| Crystal | Symmetry | Method | Remark | Result |
|---|---|---|---|---|
| rhombohedral NaInO2 (sodium indate) | R-3m | DFT-PBEsol | - | conventional cell volume (hexagonal axes, Z = 3) 148.9 Å³ |
| cubic ZnHf4S8 | F-43m | r2SCAN+rVV10 | - | volume of the unit cell (Z = 4) 1095 Å³; volume per atom 21.06 Å³ |
| rhombohedral La2TiTe | R-3m | PET-OMat-S (machine-learned potential) | not the ground state | unit-cell volume (hexagonal axes) 390.7 Å³; number of formula units Z 3 |
| tetragonal Cs2IrBr5 | P4/mmm | DFT (LDA) | - | unit cell volume 261.1 Å³; number of formula units Z 1 |
| orthorhombic BaTm2CuO5 | Pnma | DFT-HSE06 | - | unit cell volume 473.4 Å³; number of formula units Z 4; volume per atom 13.15 Å³ |
| monoclinic MgPb4S4Se | C2/m | DFT-PBEsol | - | volume of the unit cell 493.4 Å³; number of atoms in the cell 20 |
| orthorhombic CaAuAs | Cmc21 | rev-vdW-DF2 | - | cell volume V 269.4 Å³; number of formula units Z 4 |
| trigonal TiWN | P3m1 | PET-OMat-S (machine-learned potential) | - | cell volume V 36.77 Å³; number of atoms in the cell 3 |
| K5Se3 | I4/m | r2SCAN+rVV10 | - | unit cell volume (32 atoms) 980.2 Å³; volume per atom 30.63 Å³ |
| Hf2CuZn6 | P-3m1 | DFT-PBEsol | - | volume of the conventional unit cell (Z = 1) 136.0 Å³ |
| tetragonal KIn2Sn2 | I4/mmm | DFT-r2SCAN | - | cell volume V (10 atoms) 318.0 Å³ |
| tetragonal BeMg3S4 | I-42m | DFT-HSE06 | - | unit cell volume 324.2 Å³; number of atoms in the cell 16 |
| cuprostibite (dicopper antimonide) | - | SevenNet-0 (machine-learned potential) | - | volume of the unit cell (Z = 2) 98.97 Å³ |
| Cu2NiO4 | C2/c | r2SCAN+U | - | volume of the unit cell 271.6 Å³; number of formula units Z 4 |
| monoclinic SnGeSi4O12 | C2 | rigid-ion Morse (force field) | - | volume of the unit cell (36 atoms) 513.8 Å³; volume per atom 14.27 Å³ |
| InTiO | P-6m2 | DFT-r2SCAN | - | volume of the conventional unit cell 51.57 Å³; number of formula units Z 1 |
| triclinic La7As8 | P-1 | r2SCAN+rVV10 | - | volume of the unit cell 866.7 Å³; number of atoms in the cell 30 |
| trigonal LiMgGaAlPbBi | P3 | DFT-r2SCAN | - | cell volume V (Z = 6) 883.1 Å³ |
| Cu2GeSeS2 | Cc | DFT-HSE06 | - | unit cell volume 470.5 Å³; number of formula units Z 4 |
| Hf8Co3Cu | C222 | PET-OMat-S (machine-learned potential) | - | volume of the unit cell (24 atoms) 433.7 Å³ |
| rhombohedral Ge4Si3C | R3m | DFT-r2SCAN | - | unit cell volume (hexagonal axes, Z = 3) 454.5 Å³ |
| hexagonal Be5CN2 | P63mc | DFT-r2SCAN | - | unit-cell volume 109.3 Å³; number of formula units Z 2 |
| monoclinic Sr2As5P | Cm | MACE-MPA-0 (machine-learned potential) | - | volume of the conventional unit cell 399.7 Å³; number of formula units Z 2 |
| trigonal HgZnTe2 | P3m1 | DFT-PBEsol | - | cell volume V 124.8 Å³; number of formula units Z 1 |